formula  space group  functional  R(450 nm) [%]  R(550 nm) [%]  R(633 nm) [%]  R(650 nm) [%]
La2CuAu4Al3  P-4m2  r²SCAN  52  56  57  58
CaPd2Al3  P6/mmm  r²SCAN  51  61  71  73
YRh4P2  P42/mnm  r²SCAN  57  61  63  62
Zr3TiSb2P2  P3m1  r²SCAN  46  47  47  47
Ta2Al5Ge5  Cmcm  r²SCAN  56  54  53  53
Ba2Au7Al12  P-6  r²SCAN  60  60  62  63
ordered RhGe0.5Si0.5  P21/m  r²SCAN  50  48  45  45
PuRu3B2  P6/mmm  r²SCAN  45  52  56  57
CaYAuSi3  Fmmm  r²SCAN  47  44  45  45
Pd4Au2Bi3  C2/m  r²SCAN  57  60  63  64
Ti  Cmcm  r²SCAN  56  56  59  59
CaScAu2Si2  P-6m2  r²SCAN  47  46  40  38
Y2AgGe  Amm2  r²SCAN  38  46  51  51
SrLaRhO4  I4mm  r²SCAN  20  23  24  24
Ba2PtAs2  C2/m  r2SCAN+rVV10  37  37  37  38
BaTa2As2  I4/mmm  r²SCAN  38  33  39  39